Simulation summary

Within hybrid DFT (HSE06), C22H12MnO8 (P-1, #2) is found to have a high-frequency dielectric constant of 3.27, a refr. index of 1.81, an optical anisotropy Δn of 0.531, a sub-bandgap reflectance of 0.083 and an electronic dipole polarizability of 42.3 Å³ per formula unit.
Pb2CdUO6 (P21/c) was studied in hybrid DFT (HSE06), where its high-frequency dielectric constant equals 5.16, its refr. index equals 2.27, its optical anisotropy Δn equals 0.082, its sub-bandgap reflectance equals 0.151 and its electronic dipole polarizability equals 21.4 Å³ per formula unit.
Experiment gives BaCa2Si3O9 (P-1) a refractive index of 1.668 (single crystal, at 589 nm, along c). walstromite (BaCa2Si3O9) was studied in DFT (r2SCAN), where its high-frequency dielectric constant equals 2.88, its lattice contribution to the static dielectric constant equals 7.14, its refr. index equals 1.70, its optical anisotropy Δn equals 0.018, its sub-bandgap reflectance equals 0.067 and its electronic dipole polarizability equals 18.3 Å³ per formula unit.
Experiment gives MgS (Fm-3m) a refractive index of 2.271 (at 589 nm, 298 K). Experiment gives MgS (rock salt, Fm-3m) an electronic permittivity of 5.1. Within hybrid DFT (HSE06), magnesium sulfide (R3m, #160) is found to have a high-frequency dielectric constant of 3.73, a refr. index of 1.93, an optical anisotropy Δn of 0.010, a sub-bandgap reflectance of 0.101 and an electronic dipole polarizability of 5.16 Å³ per formula unit.
Measurements on SrCuSi4O10 (P4/ncc) find a refractive index of 1.588 (at 589 nm, least principal value). Within hybrid DFT (HSE06), SrCuSi4O10 (P4/ncc) is found to have a high-frequency dielectric constant of 2.57, a refr. index of 1.60, an optical anisotropy Δn of 0.049, a sub-bandgap reflectance of 0.053 and an electronic dipole polarizability of 17.5 Å³ per formula unit.
Within DFT (r2SCAN), Ag2SbBS4 (Pmn21) is found to have a high-frequency dielectric constant of 8.96, a lattice contribution to the static dielectric constant of 15.2, a refr. index of 2.99, an optical anisotropy Δn of 0.755, a sub-bandgap reflectance of 0.249 and an electronic dipole polarizability of 28.4 Å³ per formula unit.
Within hybrid DFT (HSE06), Co3V2O8 (Cmc21) is found to have a high-frequency dielectric constant of 4.72, a refr. index of 2.17, an optical anisotropy Δn of 0.038, a sub-bandgap reflectance of 0.136 and an electronic dipole polarizability of 19.0 Å³ per formula unit.
Within hybrid DFT (HSE06), SnP2Se6 (R3) is found to have a high-frequency dielectric constant of 7.57, a refr. index of 2.75, an optical anisotropy Δn of 0.509, a sub-bandgap reflectance of 0.218 and an electronic dipole polarizability of 38.4 Å³ per formula unit.
Within DFT (r2SCAN), blödite-type Na2Cd(SO4)2·4H2O is found to have a high-frequency dielectric constant of 2.31, a lattice contribution to the static dielectric constant of 4.15, a refr. index of 1.52, an optical anisotropy Δn of 0.009, a sub-bandgap reflectance of 0.043 and an electronic dipole polarizability of 18.7 Å³ per formula unit.
Ho2O2Se (P-3m1, #164) was studied in hybrid DFT (HSE06), where its high-frequency dielectric constant equals 4.93, its refr. index equals 2.22, its optical anisotropy Δn equals 0.008, its sub-bandgap reflectance equals 0.144 and its electronic dipole polarizability equals 11.4 Å³ per formula unit.
GaCr3TiSe8 (R3m, #160) was studied in r2SCAN and PBEsol+U, where its high-frequency dielectric constant equals 12.9, its lattice contribution to the static dielectric constant equals 2.46, its refr. index equals 3.59, its optical anisotropy Δn equals 0.091, its sub-bandgap reflectance equals 0.318 and its electronic dipole polarizability equals 54.1 Å³ per formula unit.
Within hybrid DFT (HSE06), PdN2F3 (C2/m) is found to have a high-frequency dielectric constant of 3.30, a refr. index of 1.82, an optical anisotropy Δn of 0.592, a sub-bandgap reflectance of 0.084 and an electronic dipole polarizability of 8.96 Å³ per formula unit.
BaNdZn3GaO7 (P63mc, #186) was studied in hybrid DFT (HSE06), where its high-frequency dielectric constant equals 3.55, its refr. index equals 1.88, its optical anisotropy Δn equals 0.008, its sub-bandgap reflectance equals 0.094 and its electronic dipole polarizability equals 20.6 Å³ per formula unit.
Within r2SCAN+U and HSE06, RbV5S8 (Cm) is found to have a high-frequency dielectric constant of 8.34, a lattice contribution to the static dielectric constant of 5.99, a refr. index of 2.89, an optical anisotropy Δn of 0.346, a sub-bandgap reflectance of 0.236 and an electronic dipole polarizability of 45.4 Å³ per formula unit.
Within r2SCANh, MgSn2O5 (Cmcm, #63) is found to have a high-frequency dielectric constant of 3.36, a wavenumber of the lowest optical phonon at the Γ point of 88 cm⁻¹ and a maximum zone-center phonon frequency with LO-TO splitting of 782 cm⁻¹.
K2PrI5 (Pnma, #62) was studied in r2SCAN and r2SCAN+rVV10, where its high-frequency dielectric constant equals 3.94, its lattice contribution to the static dielectric constant equals 3.78, its refr. index equals 1.98, its optical anisotropy Δn equals 0.058, its sub-bandgap reflectance equals 0.109 and its electronic dipole polarizability equals 37.2 Å³ per formula unit.
ZnMn3O10 (P1, #1) was studied in r2SCAN+U+rVV10 and HSE06, where its high-frequency dielectric constant equals 4.22, its lattice contribution to the static dielectric constant equals 5.23, its refr. index equals 2.06, its optical anisotropy Δn equals 0.738, its sub-bandgap reflectance equals 0.119 and its electronic dipole polarizability equals 22.0 Å³ per formula unit.
Within r2SCAN+U and HSE06, CoFeO(PO4) (Pnma, #62) is found to have a high-frequency dielectric constant of 3.85, a lattice contribution to the static dielectric constant of 6.56, a refr. index of 1.96, an optical anisotropy Δn of 0.191, a sub-bandgap reflectance of 0.105 and an electronic dipole polarizability of 10.2 Å³ per formula unit.
When PbWO4 (I41/a) is measured, the electronic permittivity is 4.3 (single crystal, in the basal plane, 293 K, infrared reflectivity oscillator fit). Within r2SCANh, stolzite (lead tungstate) is found to have a high-frequency dielectric constant of 4.39, a wavenumber of the lowest optical phonon at the Γ point of 60 cm⁻¹ and a maximum zone-center phonon frequency with LO-TO splitting of 936 cm⁻¹.
ZnMnCr4S8 (F-43m, #216) was studied in hybrid DFT (HSE06), where its high-frequency dielectric constant equals 7.36, its refr. index equals 2.71, its optical anisotropy Δn equals 0.000, its sub-bandgap reflectance equals 0.213 and its electronic dipole polarizability equals 41.1 Å³ per formula unit.
Within hybrid DFT (HSE06), CsSbS2 (P21/c, #14) is found to have a high-frequency dielectric constant of 5.08, a refr. index of 2.25, an optical anisotropy Δn of 0.416, a sub-bandgap reflectance of 0.148 and an electronic dipole polarizability of 17.7 Å³ per formula unit.
LiLa(CN2)2 (P21/m, #11) was studied in hybrid DFT (HSE06), where its high-frequency dielectric constant equals 3.83, its refr. index equals 1.96, its optical anisotropy Δn equals 0.373, its sub-bandgap reflectance equals 0.105 and its electronic dipole polarizability equals 11.9 Å³ per formula unit.
SrRh2(P2O7)2 (P-1, #2) was studied in hybrid DFT (HSE06), where its high-frequency dielectric constant equals 3.31, its refr. index equals 1.82, its optical anisotropy Δn equals 0.087, its sub-bandgap reflectance equals 0.085 and its electronic dipole polarizability equals 26.2 Å³ per formula unit.
AsO2 (Pnma) was studied in hybrid DFT (HSE06), where its high-frequency dielectric constant equals 3.38, its refr. index equals 1.84, its optical anisotropy Δn equals 0.104, its sub-bandgap reflectance equals 0.087 and its electronic dipole polarizability equals 4.24 Å³ per formula unit.